First-principles data

Crystal  Space group  Functional  Remark  Result
double perovskite RuErSr2O6  -  HSE06 hybrid DFT  4f levels left out  theoretical band gap 2.4 eV
Se  P3221  r²SCAN+rVV10  -  mean Bader basin volume (Se) 28.2 Å³